{"compound": "AlRh2La2", "space_group": "Immm", "method": "DFT-r2SCAN", "V/N [Å3/atom]": 22}